Simulation summary

crystal & space group & case & functional & hole mobility from full matrix elements [cm²/(V s)] \\
\hline
delafossite CuInO2 & R-3m & carriers: holes & full matrix elements in PBEsol, on HSE06's bands & 11 \\